B2Co2Nb [I4/mmm, tetragonal] was studied in r²SCAN, where its cell volume V equals 95.45 Å³ and its number of atoms in the cell equals 10.
Within r²SCAN, AsGe2Ni6 [P-62m, hexagonal] is found to have a conventional cell volume (9 atoms) of 107.6 Å³.
BiSc [P213, cubic] was studied in GGA-PBEsol, where its volume of the conventional unit cell (Z = 4) equals 197.5 Å³.
PtSSe [C2/m, monoclinic] was studied in HSE06+D3, where its volume of the unit cell equals 473.0 Å³ and its number of formula units Z equals 8.
Within PET-OMAD-S (machine-learned potential), La6ZrNbBi10 [P-31m] is found to have a cell volume of 524.7 Å³, a number of atoms in the cell of 18 and a volume per atom of 29.15 Å³.
Within SevenNet-l3i5 (machine-learned potential), AgTiZr [P4/nmm, tetragonal] is found to have a unit cell volume of 115.9 Å³ and a number of formula units Z of 2.
Ag3Mg3Sc4 [P4/mmm, tetragonal] was studied in r²SCAN, where its volume of the conventional unit cell (Z = 1) equals 209.6 Å³.
Within r²SCAN, Nb2V3Mn [R-3m] is found to have a unit-cell volume (hexagonal axes, Z = 3) of 263.0 Å³.
DyFe4Te4 [Cmmm] was studied in r²SCAN, where its unit cell volume (Z = 2) equals 422.1 Å³.
Within rSCAN, AlCuIrRu [P4mm, tetragonal] is found to have a cell volume V (4 atoms) of 52.41 Å³.
Within r²SCAN, AlB [R3m, rhombohedral] is found to have a unit cell volume (hexagonal axes, 12 atoms) of 133.2 Å³.
Within r²SCAN, CInNbV [P-3m1, trigonal] is found to have a cell volume (Z = 2) of 117.2 Å³ and a volume per atom of 14.64 Å³.
Within r²SCAN, AlPt5Y [P4/mmm, tetragonal] is found to have a unit cell volume of 117.9 Å³, a number of atoms in the cell of 7 and a volume per atom of 16.84 Å³.
AlF6K3 [R-3, rhombohedral] was studied in PET-MAD-S 1.6+D3(BJ) (machine-learned potential), where its unit-cell volume (hexagonal axes) equals 455.9 Å³ and its number of formula units Z equals 3.
Within optPBE-vdW, TaNiGa [I4mm] is found to have a volume of the unit cell of 86.64 Å³ and a number of atoms in the cell of 6.
Within r²SCAN, L12 Rh3Zr [Pm-3m, cubic] is found to have a volume of the unit cell (Z = 1) of 60.68 Å³.
Cu3AgBr4 [P-43m] was studied in GFN1-xTB (tight binding), where its conventional cell volume (Z = 1) equals 208.7 Å³.
La2AuZn [Pm] was studied in r²SCAN, where its unit cell volume equals 110.2 Å³ and its number of formula units Z equals 1.
Within r²SCAN, Be2H5K [P6mm, hexagonal] is found to have a cell volume of 85.20 Å³ and a number of formula units Z of 1.
Within optB88-vdW, AgGa2Sc3 [P4/mmm, tetragonal] is found to have a unit cell volume of 115.6 Å³, a number of atoms in the cell of 6 and a volume per atom of 19.26 Å³.
Cs2Se2Te [Pmmn, orthorhombic] was studied in r2SCAN+rVV10, where its cell volume V (Z = 2) equals 380.8 Å³ and its volume per atom equals 38.08 Å³.
Cd3HgSe4 [Pc] was studied in PET-OMat-S (machine-learned potential), where its unit cell volume equals 482.3 Å³ and its number of formula units Z equals 2.
Within MACE-MPA-0 (machine-learned potential), Cs2HfNa2S4 [C222, orthorhombic] is found to have a conventional cell volume of 622.8 Å³ and a number of atoms in the cell of 18.
LaOsSi [P4/nmm, tetragonal] was studied in r2SCAN+rVV10, where its cell volume V (6 atoms) equals 128.5 Å³.